{"formula": "CuV2Se4", "sg": "Fd-3m", "xc": "GGA-PBE", "cell volume [Å³]": 1137, "number of atoms in the cell": 56}
{"formula": "InGaAsSb", "sg": "P3m1", "xc": "PET-OMat-S (machine-learned potential)", "cell volume (4 atoms) [Å³]": 120.8}
{"formula": "RbCdIrCl6", "sg": "P312", "xc": "LDA", "cell volume (9 atoms) [Å³]": 247.4}
{"formula": "AlB5N3Sb3", "sg": "C2", "xc": "PET-MAD-S 1.6+D3(BJ) (machine-learned potential)", "unit cell volume (24 atoms) [Å³]": 438.9, "volume per atom [Å³]": 18.29}
{"formula": "orthorhombic Sb2Se3", "xc": "r²SCAN+rVV10", "conventional cell volume (Z = 4) [Å³]": 555.8}
{"formula": "Sr2Zn2GeSn", "sg": "P-6m2", "xc": "GGA-PBEsol", "cell volume V [Å³]": 153.3, "number of formula units Z": 1}
{"formula": "Fe3PtPd2Ni2", "sg": "Amm2", "xc": "PET-OMat-S (machine-learned potential)", "unit cell volume [Å³]": 210.4, "number of formula units Z": 2}
{"formula": "Bi2AsP", "sg": "R3m", "xc": "r²SCAN+rVV10", "conventional cell volume (hexagonal axes) [Å³]": 339.5, "number of formula units Z": 3}
{"formula": "Rb3NaMo2O8", "sg": "P-3m1", "xc": "HSE", "unit cell volume [Å³]": 265.3, "number of formula units Z": 1}
{"formula": "Ba4YLu3O10", "sg": "C2", "xc": "B3LYP+SOC", "unit cell volume (Z = 2) [Å³]": 668.8, "volume per atom [Å³]": 18.58}
{"formula": "CuAl2AsSe2", "sg": "I-4m2", "xc": "GGA-PBEsol", "unit-cell volume (Z = 2) [Å³]": 261.6}
{"formula": "Sc2HfO5", "sg": "Cmcm", "xc": "GGA-PBEsol", "unit-cell volume [Å³]": 424.0, "number of atoms in the cell": 32}
{"formula": "YAg3P", "sg": "P4mm", "xc": "r²SCAN+SOC", "volume of the conventional unit cell (5 atoms) [Å³]": 98.58}
{"formula": "YAg3Te3", "sg": "R-3", "xc": "r²SCAN+rVV10", "cell volume (hexagonal axes) [Å³]": 1142, "number of formula units Z": 6}
{"formula": "CaAgSn2", "sg": "P4/nmm", "xc": "PET-MAD-S 1.6 (machine-learned potential)", "volume of the unit cell [Å³]": 199.3, "number of atoms in the cell": 8}
{"formula": "Ni2OSe", "sg": "R-3m", "xc": "GGA-PBEsol", "unit cell volume (hexagonal axes, 12 atoms) [Å³]": 136.3}
{"formula": "PdAu3Zn4", "sg": "P4/mmm", "xc": "HSE", "conventional cell volume (Z = 1) [Å³]": 123.8}
{"formula": "Al2Mo4W", "sg": "R3m", "xc": "GGA-PBEsol", "cell volume V (hexagonal axes, Z = 3) [Å³]": 319.3}
{"formula": "ZnC2O4", "sg": "C2/m", "xc": "r²SCAN", "volume of the conventional unit cell (Z = 2) [Å³]": 145.3}
{"formula": "VPd3Ni2Ge3", "sg": "Amm2", "xc": "GGA-PBEsol", "unit-cell volume (18 atoms) [Å³]": 248.1}
{"formula": "SrSnS2F", "sg": "P4/nmm", "xc": "GGA-PBEsol", "unit cell volume (10 atoms) [Å³]": 208.4, "volume per atom [Å³]": 20.84}
{"formula": "Cs2MgZnF6", "sg": "Fm-3m", "xc": "PET-MAD-S 1.6 (machine-learned potential)", "unit cell volume [Å³]": 594.0, "number of atoms in the cell": 40}
{"formula": "Ca3Mg2As2S2", "sg": "R-3m", "xc": "r²SCAN", "unit cell volume (hexagonal axes, Z = 3) [Å³]": 628.8, "volume per atom [Å³]": 23.29}
{"formula": "CdZnTe2", "sg": "I-42d", "xc": "r²SCAN+rVV10", "cell volume [Å³]": 502.6, "number of atoms in the cell": 16}
{"formula": "TlSr2InV2O10", "sg": "P-1", "xc": "r²SCAN", "unit cell volume (16 atoms) [Å³]": 233.0}
{"formula": "Pd3Si", "sg": "Pm-3m", "xc": "GGA-PBEsol", "volume of the unit cell [Å³]": 55.90, "number of atoms in the cell": 4}
{"formula": "MgAl3As3Te", "sg": "Pmc21", "xc": "r²SCAN", "unit cell volume [Å³]": 403.7, "number of formula units Z": 2, "volume per atom [Å³]": 25.23}
{"formula": "beta-PbF2", "xc": "GGA-PBE", "unit cell volume (Z = 4) [Å³]": 216.1}
{"formula": "Sr2TiGeO6", "sg": "I41/amd", "xc": "r²SCAN", "unit cell volume (160 atoms) [Å³]": 1835}
{"formula": "ZnO", "sg": "F-43m", "xc": "GGA-PBEsol", "cell volume (Z = 4) [Å³]": 94.28}
{"formula": "Pd4CuGaAs", "sg": "P4/mmm", "xc": "r²SCAN+SOC", "unit cell volume (Z = 1) [Å³]": 105.3}
{"formula": "Be3Zn3SSe5", "sg": "P3m1", "xc": "RPBE", "cell volume V (Z = 1) [Å³]": 243.8}